rhombohedral ScInO3 (space group R32) by PBE -> unit cell volume (hexagonal axes) 382.4 Å³, number of atoms in the cell 30